Computed values

Crystal & Space group & Theory & Result \\
\hline
VMoSi2Ge2 & Aem2 & r2SCAN & unit-cell volume 332.8 Å³; number of atoms in the cell 24 \\
Mg₂CdZnO₄ & P4/mmm & PET-OMat-S (machine-learned potential) & unit cell volume 88.58 Å³; number of formula units Z 1 \\
La3GeS2 & Immm & r2SCAN+rVV10 & unit cell volume 325.9 Å³; number of atoms in the cell 12; volume per atom 27.16 Å³ \\
TaWSiC₃ & Cm & PET-OMAD-S (machine-learned potential) & volume of the unit cell (Z = 2) 148.1 Å³ \\
CaSb2S3O & Cm & HSE06 & unit cell volume 355.4 Å³; number of formula units Z 2 \\
MgHfO3 & P4mm & r2SCAN+D3(BJ) & unit cell volume (Z = 1) 67.03 Å³; volume per atom 13.41 Å³ \\
Cu₂InGaSe₄ & I4̄ & r2SCAN & unit cell volume 370.7 Å³; number of formula units Z 2; volume per atom 23.17 Å³ \\
ZnGaN₂ & Pna2₁ & r2SCAN & cell volume 185.3 Å³; number of atoms in the cell 16; volume per atom 11.58 Å³ \\